formula & space group & method & result \\
\hline
orthorhombic Y-Ga-Al compound Y$_{3}$Ga$_{5}$Al$_{6}$ & Pmmn & r2SCAN meta-GGA & cell volume V (28 atoms) 528.6 Å³ \\
orthorhombic K$_{2}$PdH$_{3}$Cl & Amm2 & r2SCAN meta-GGA & unit cell volume (Z = 2) 266.3 Å³ \\
tetragonal scandium titanium zinc nitride Sc$_{2}$TiZnN & P4/mmm & DFT (PBEsol) & unit-cell volume 76.99 Å³; number of formula units Z 1 \\
hexagonal lithium thallium molybdenum oxide LiTl$_{3}$Mo$_{2}$O$_{8}$ & P6$_{3}$mc & HSE06 hybrid DFT & cell volume (28 atoms) 511.6 Å³ \\